Within r2SCAN, the NbNi3/AlGaN2 (000-1) interface is found to have an interface energy of 2.13 J/m².